Simulation summary

LAK predicts that CdHgS₂ (space group No. 115) has a mixing energy relative to HgS and CdS in the F-43m structure of 2.655 meV/atom.